[r2SCAN+U] AgNi2AuO4 (P-6m2): CIELAB lightness = 50, CIE 1976 a* coordinate = 14, b* = -4, CIELAB chroma = 15
[DFT-r2SCAN] IrMn3 (P4/mmm): CIELAB lightness = 78, CIE 1976 a* coordinate = 0.00, b* = 5, CIELAB chroma = 5
[DFT-r2SCAN] La12Si6Sn (Im-3): CIELAB lightness = 79, CIE 1976 a* coordinate = -2, b* = 6, CIELAB chroma = 6
[DFT-r2SCAN] BaCa2RhSr (P4/mmm): CIELAB lightness = 77, CIE 1976 a* coordinate = -4, b* = 7, CIELAB chroma = 8
[DFT-r2SCAN] Ca3In3PdSn2 (P-62m): CIELAB lightness = 82, CIE 1976 a* coordinate = 0.00, b* = 9, CIELAB chroma = 9
[DFT-r2SCAN] AuMgSr2 (Amm2): CIELAB lightness = 85, CIE 1976 a* coordinate = 4, b* = 2, CIELAB chroma = 4
[DFT-r2SCAN] AlSc3Zn2 (P4/mmm): CIELAB lightness = 78, CIE 1976 a* coordinate = 1, b* = 3, CIELAB chroma = 4
[DFT-r2SCAN] Pt15SbZn4 (P4/mmm): CIELAB lightness = 83, CIE 1976 a* coordinate = -1, b* = 2, CIELAB chroma = 2
[DFT-r2SCAN] Hf3MnRh2 (P4/mmm): CIELAB lightness = 74, CIE 1976 a* coordinate = 2, b* = -1, CIELAB chroma = 2
[DFT-r2SCAN] MgAg8Au2 (C2/m): CIELAB lightness = 97, CIE 1976 a* coordinate = -5, b* = 15, CIELAB chroma = 16
[DFT-r2SCAN] ZrPd4In3 (P4/mmm): CIELAB lightness = 75, CIE 1976 a* coordinate = -6, b* = 2, CIELAB chroma = 6
[DFT-r2SCAN] AlIrPa (P-62m): CIELAB lightness = 76, CIE 1976 a* coordinate = 1, b* = 4, CIELAB chroma = 4
[DFT-r2SCAN] Ca2O2P3Sc4 (I4/mmm): CIELAB lightness = 50, CIE 1976 a* coordinate = 4, b* = -9, CIELAB chroma = 10
[DFT-r2SCAN] AuBi2Ni (P-3m1): CIELAB lightness = 85, CIE 1976 a* coordinate = 0.00, b* = -2, CIELAB chroma = 2
[r2SCAN+rVV10] Ag2SnSbS4 (Pmn21): CIELAB lightness = 72, CIE 1976 a* coordinate = -2, b* = 1, CIELAB chroma = 3
[DFT-r2SCAN] Y3Rh7Pd2 (R-3m): CIELAB lightness = 84, CIE 1976 a* coordinate = 0.00, b* = 4, CIELAB chroma = 4
[DFT-r2SCAN] CaInPt (Pnma): CIELAB lightness = 75, CIE 1976 a* coordinate = 4, b* = -1, CIELAB chroma = 4
[DFT-r2SCAN] Be4CoCu3 (P4/mmm): CIELAB lightness = 87, CIE 1976 a* coordinate = 0.00, b* = 8, CIELAB chroma = 8
[DFT-r2SCAN] As2Ni2SrZr (P63/mmc): CIELAB lightness = 70, CIE 1976 a* coordinate = -2, b* = 6, CIELAB chroma = 6
[DFT-r2SCAN] Ca3Ge3In2 (Cmcm): CIELAB lightness = 80, CIE 1976 a* coordinate = -3, b* = -1, CIELAB chroma = 3
[DFT-r2SCAN] Ge3HfPRh6 (P-6m2): CIELAB lightness = 77, CIE 1976 a* coordinate = -1, b* = 2, CIELAB chroma = 2
[DFT-r2SCAN] Ga4Rh2RuSr (R-3m): CIELAB lightness = 76, CIE 1976 a* coordinate = -2, b* = 6, CIELAB chroma = 6
[DFT-r2SCAN] Ca2GeRh (Amm2): CIELAB lightness = 80, CIE 1976 a* coordinate = -1, b* = 5, CIELAB chroma = 5
[r2SCAN+rVV10] Br8IrKTl2 (P2/m): CIELAB lightness = 44, CIE 1976 a* coordinate = 5, b* = -5, CIELAB chroma = 7